crystal	space group	functional	frequency of the most intense IR-active phonon from 770 to 1250 cm⁻¹ [cm⁻¹]	relative contribution of the most intense infrared peak in the range 770–1250 cm⁻¹ to the total intensity of the whole spectrum [%]	band strength A of the most intense infrared absorption within 770–1250 cm⁻¹ [km/mol per formula unit]	total IR intensity per unit volume between 770 and 1250 cm⁻¹ [km/mol per Å³]
TiSi17N24	Pm, no. 6	r2SCAN	887	16	9300	112.44